Calculated properties

Within HSE06+D3, orthorhombic CsO$_{2}$ [Immm, orthorhombic] is found to have a calculated E$_{gap}$ of 2.04 eV.

Within r²SCAN, the (118) surface of ZrInSn [I41/amd] is found to have a work function of 4.02 eV.

Within r²SCAN, tetragonal Zr$_{2}$Ta$_{2}$Cu [I4/mmm, tetragonal] is found to have an average volume per atom of 18.8 A^3/atom.

Within r²SCAN, H in an interstitial position (H$_\text{i}$) in tetragonal MgGaAlSnN$_{4}$ [I$\bar{4}$, tetragonal] is found to have a ΔV$_{rel}$(H_i) of 7.4 Å^3 and a change in total magnetization of the cell upon insertion of one H atom of 0.96 μ_B.

Cs₂KAlCl₆ [Fm3̄m, No. 225] was studied in r²SCAN+rVV10, where its energy separation ΔE to the next valence band equals 0.00 eV.

Within r²SCAN, tetragonal CoRh$_{5}$Ir$_{2}$ [I4/mmm, tetragonal] is found to have a cobalt 3d density of states at the Fermi energy per eV per cobalt atom of 1.11, a rhodium 4d density of states at the Fermi energy per eV per rhodium atom of 0.91 and an iridium 5d density of states at the Fermi energy per eV per iridium atom of 0.97.

Within HSE06, NaTl2Ni2F7 [I4/mmm] is found to have a calculated minimum direct band gap of 4.80 eV and a calculated band-gap energy (incl. SOC) of 4.59 eV.

Within HSEsol, Ga3NPSb [P3m1] is found to have a min. optical phonon freq. at Γ (imag. as negative) of 49.05 cm^-1.